We ran r²SCAN+U on orthorhombic holmium nickelate and found that its field gradient Vzz (Ni) is -0.97 ×10²¹ V/m², its field gradient's asymmetry (Ni) is 0.48, its quadrupole coupling size (Ni) is 3.80 MHz and its highest NQR line (Ni) is 1.97 MHz.
When Ba1 Bi1 Sn2 (Cmcm) is calculated with r²SCAN+rVV10, the field gradient Vzz (Bi) is -60.2 ×10²¹ V/m², the field gradient's asymmetry (Bi) is 0.99, the quadrupole coupling size (Bi) is 614 MHz and the highest NQR line (Bi) is 93.8 MHz.
We ran r²SCAN+U on Ba3 Mn1 O9 Sb2 (P-3m1) and found that its field gradient Vzz (Mn) is -0.95 ×10²¹ V/m², its field gradient's asymmetry (Mn) is 0.06, its quadrupole coupling size (Mn) is 7.60 MHz, its highest NQR line (Mn) is 2.28 MHz, its field gradient Vzz (Sb) is 5.65 ×10²¹ V/m² and its field gradient's asymmetry (Sb) is 0.04.
When Mg7In12Sn (R-3) is calculated with r²SCAN, the field gradient Vzz (Sn) is 12.3 ×10²¹ V/m² and the field gradient's asymmetry (Sn) is 0.00.
When Ge1 La3 Pd5 (Imma) is calculated with r²SCAN, the field gradient Vzz (Ge) is -2.02 ×10²¹ V/m², the field gradient's asymmetry (Ge) is 0.77, the quadrupole coupling size (Ge) is 9.58 MHz and the highest NQR line (Ge) is 1.52 MHz.
We ran r²SCAN on FeAl2S4 (iron thioaluminate) (I-4) and found that its field gradient Vzz (Fe) is -14.9 ×10²¹ V/m², its field gradient's asymmetry (Fe) is 0.45, its field gradient Vzz (S) is -6.76 ×10²¹ V/m², its field gradient's asymmetry (S) is 0.45, its quadrupole coupling size (S) is 11.3 MHz and its highest NQR line (S) is 5.86 MHz.
We ran r²SCAN+rVV10 on Br3 I3 Na8 O1 (R-3m) and found that its field gradient Vzz (O) is -0.46 ×10²¹ V/m², its field gradient's asymmetry (O) is 0.00, its quadrupole coupling size (O) is 0.282 MHz, its highest NQR line (O) is 0.085 MHz, its field gradient Vzz (I) is 9.65 ×10²¹ V/m² and its field gradient's asymmetry (I) is 0.36.
We ran r²SCAN on Mo1 N6 Th3 (Cmc21) and found that its field gradient Vzz (Mo) is -13.8 ×10²¹ V/m², its field gradient's asymmetry (Mo) is 0.19, its quadrupole coupling size (Mo) is 7.36 MHz and its highest NQR line (Mo) is 2.19 MHz.
When Hf6FeP2 (P-62m) is calculated with r²SCAN, the field gradient Vzz (Fe) is 5.62 ×10²¹ V/m², the field gradient's asymmetry (Fe) is 0.45, the field gradient Vzz (P) is -1.05 ×10²¹ V/m² and the field gradient's asymmetry (P) is 0.09.
When Li2 Na3 Np1 O6 (C2/m) is calculated with r²SCAN, the field gradient Vzz (Li) is 0.034 ×10²¹ V/m², the field gradient's asymmetry (Li) is 0.89, the quadrupole coupling size (Li) is 0.032 MHz, the highest NQR line (Li) is 0.018 MHz, the field gradient Vzz (Np) is 14.5 ×10²¹ V/m² and the field gradient's asymmetry (Np) is 0.48.
We ran r²SCAN on La2ZnAl (Pmm2) and found that its field gradient Vzz (Zn) is 1.54 ×10²¹ V/m², its field gradient's asymmetry (Zn) is 0.09, its quadrupole coupling size (Zn) is 4.56 MHz, its highest NQR line (Zn) is 1.36 MHz, its field gradient Vzz (Al) is 1.16 ×10²¹ V/m² and its field gradient's asymmetry (Al) is 0.32.
When Ge1 I8 Na3 Tl3 (R-3m) is calculated with r²SCAN+rVV10, the field gradient Vzz (Ge) is -0.016 ×10²¹ V/m², the field gradient's asymmetry (Ge) is 0.00, the quadrupole coupling size (Ge) is 0.077 MHz and the highest NQR line (Ge) is 0.013 MHz.
We ran r²SCAN+rVV10 on Br8 Na1 Pb2 Y1 (P2/m) and found that its field gradient Vzz (Y) is -1.49 ×10²¹ V/m² and its field gradient's asymmetry (Y) is 0.20.
We ran r²SCAN+rVV10 on Au1 Bi1 Sr1 (P63/mmc) and found that its field gradient Vzz (Sr) is 0.55 ×10²¹ V/m², its field gradient's asymmetry (Sr) is 0.00, its quadrupole coupling size (Sr) is 4.08 MHz, its highest NQR line (Sr) is 0.680 MHz, its field gradient Vzz (Bi) is -57.3 ×10²¹ V/m² and its field gradient's asymmetry (Bi) is 0.00.
When C8H6O6Pb (P-1) is calculated with r²SCAN+rVV10, the field gradient Vzz (Pb) is 18.1 ×10²¹ V/m² and the field gradient's asymmetry (Pb) is 0.68.
We ran r²SCAN+rVV10 on Cd1 K1 Sb1 (Pnma) and found that its field gradient Vzz (Sb) is -10.5 ×10²¹ V/m², its field gradient's asymmetry (Sb) is 0.36, its quadrupole coupling size (Sb) is 138 MHz and its highest NQR line (Sb) is 40.3 MHz.
When Cd2 In1 La4 Tl1 (R-3m) is calculated with r²SCAN, the field gradient Vzz (Cd) is 0.01 ×10²¹ V/m², the field gradient Vzz (Tl) is 0.15 ×10²¹ V/m², the field gradient's asymmetry (Tl) is 0.00, the field gradient Vzz (In) is -0.08 ×10²¹ V/m², the field gradient's asymmetry (In) is 0.00 and the quadrupole coupling size (In) is 1.51 MHz.
When Ca2 Co1 O6 Re1 (P21/c) is calculated with r²SCAN+U, the field gradient Vzz (Ca) is -2.33 ×10²¹ V/m², the field gradient's asymmetry (Ca) is 0.58, the quadrupole coupling size (Ca) is 2.30 MHz, the highest NQR line (Ca) is 0.476 MHz, the field gradient Vzz (Co) is -9.42 ×10²¹ V/m² and the field gradient's asymmetry (Co) is 0.75.
We ran r²SCAN on Y4Ni2Pd (I-42d) and found that its field gradient Vzz (Pd) is -10.3 ×10²¹ V/m², its field gradient's asymmetry (Pd) is 0.00, its quadrupole coupling size (Pd) is 164 MHz and its highest NQR line (Pd) is 49.1 MHz.
When BaBiZnF7 (P21/c) is calculated with r²SCAN, the field gradient Vzz (Ba) is -8.08 ×10²¹ V/m², the field gradient's asymmetry (Ba) is 0.58, the quadrupole coupling size (Ba) is 46.1 MHz, the highest NQR line (Ba) is 24.3 MHz, the field gradient Vzz (Bi) is 9.61 ×10²¹ V/m² and the field gradient's asymmetry (Bi) is 0.59.
When Ba1 Bi1 Rh1 (C2/m) is calculated with r²SCAN+rVV10, the field gradient Vzz (Ba) is -8.63 ×10²¹ V/m², the field gradient's asymmetry (Ba) is 0.23, the quadrupole coupling size (Ba) is 49.3 MHz, the highest NQR line (Ba) is 24.9 MHz, the field gradient Vzz (Rh) is -6.81 ×10²¹ V/m² and the field gradient's asymmetry (Rh) is 0.97.
We ran r²SCAN on Cr4ZnGeC2 (P-6m2) and found that its field gradient Vzz (Zn) is -10.2 ×10²¹ V/m², its field gradient's asymmetry (Zn) is 0.00, its quadrupole coupling size (Zn) is 30.2 MHz, its highest NQR line (Zn) is 9.07 MHz, its field gradient Vzz (Ge) is -19.9 ×10²¹ V/m² and its field gradient's asymmetry (Ge) is 0.00.
We ran r²SCAN+rVV10 on Ag1 Cl4 K2 Na1 (Imma) and found that its field gradient Vzz (Na) is -0.32 ×10²¹ V/m², its field gradient's asymmetry (Na) is 0.42, its quadrupole coupling size (Na) is 0.792 MHz, its highest NQR line (Na) is 0.408 MHz, its field gradient Vzz (Ag) is -2.17 ×10²¹ V/m² and its field gradient's asymmetry (Ag) is 0.18.
When Fe2 Gd1 Ge2 (I4/mmm) is calculated with r²SCAN, the field gradient Vzz (Ge) is 7.40 ×10²¹ V/m², the field gradient's asymmetry (Ge) is 0.00, the quadrupole coupling size (Ge) is 35.1 MHz and the highest NQR line (Ge) is 5.85 MHz.